Computed values

Formula	Space group	Functional	Result
O$_{9}$ScSr$_{3}$Ti$_{2}$	P$\bar{3}$m1, trigonal	r2SCAN	elastic constant (C11) 292 GPa; elastic constant (C12) 96.7 GPa; elastic constant (C13) 104 GPa; elastic constant (C33) 278 GPa; elastic constant (C44) 105 GPa; elastic constant (C14) -11.5 GPa
FeIr$_{9}$Ta$_{2}$	P4/mmm, tetragonal	r2SCAN	elastic constant (C11) 526 GPa; elastic constant (C12) 231 GPa; elastic constant (C13) 241 GPa; elastic constant (C33) 519 GPa; elastic constant (C44) 247 GPa; elastic constant (C66) 253 GPa
MgRu6As4	P-6m2	r2SCAN	elastic constant (C11) 332 GPa; elastic constant (C12) 154 GPa; elastic constant (C13) 169 GPa; elastic constant (C33) 268 GPa; elastic constant (C44) 91.7 GPa
Sc2RuPd	P4/mmm	r2SCAN	elastic constant (C11) 253 GPa; elastic constant (C12) 82.0 GPa; elastic constant (C13) 82.0 GPa; elastic constant (C33) 234 GPa; elastic constant (C44) 52.3 GPa; elastic constant (C66) 57.2 GPa